Computed values

HSE06 hybrid DFT predicts that Pb2B2O5 (No. 1) has a calculated least direct gap of 3.91 eV and a calculated band gap with spin-orbit coupling of 3.63 eV.
HSE06 hybrid DFT predicts that Mg6Ge2Si(001) surface (No. 71) (terminated by half a plane of Mg2Si, with Mg2Ge beneath, from the bulk band edges) has a surface ionization energy of 3.87 eV.
r2SCAN+rVV10 predicts that Hf2SnO5 (Pnma) has a volume of 14.8 Å³/atom.
r2SCAN meta-GGA gives a Ca dopant on a Zr site adjacent to a H interstitial defect in monoclinic ZrO2 a metastable transition level above valence band (-2/-3) of 2.17 eV.
r2SCAN+rVV10 gives a-Nb0.26Pb0.16Te0.58O1.97 (remark: a learned potential made the glass) a harmonic heat capacity (500 K) of 0.410 J/(g K) and a harmonic heat capacity (600 K) of 0.423 J/(g K).
r2SCAN meta-GGA gives Heusler Ir2MnGa a plasma frequency of 4.51 eV, a rms Fermi velocity of 5.00 ×10⁵ m/s and a resistivity times mean free path of 12.8 ×10⁻¹⁶ Ω m².
HSE06 hybrid DFT gives Ni2C (No. 140) (at 8 GPa) a volume of 8.4 Å³/atom.
HSE06 hybrid DFT predicts that Ba2HgF6 (No. 71) has a calculated band gap of 5.09 eV.
r2SCAN + SOC gives n-type carriers in Zn4BeS5 (No. 119) a highest power factor over relaxation time (with a coefficient of at least 100 microvolt per K, 300 K) of 1.9 ×10¹⁰ W/(m K² s) and a highest power factor over relaxation time (with a coefficient of at least 100 microvolt per K, 600 K) of 5.2 ×10¹⁰ W/(m K² s).
r2SCAN meta-GGA gives IrSiS (No. 4) a largest Pockels coefficient of 2.91 pm/V, a largest n3r of 151 pm/V and a largest n3r over the permittivity along the field of 8.25 pm/V.
r2SCAN meta-GGA gives CaBePu2N4 (No. 63) a resistivity times mean free path along worst axis of 187 ×10⁻¹⁶ Ω m² and a spin polarisation of current of 100 %.
r2SCAN meta-GGA gives Ca2Ru2Ga2C (No. 12) a reflectance (450 nm) of 49 %, a reflectance (550 nm) of 47 %, a reflectance (633 nm) of 49 % and a reflectance (650 nm) of 50 %.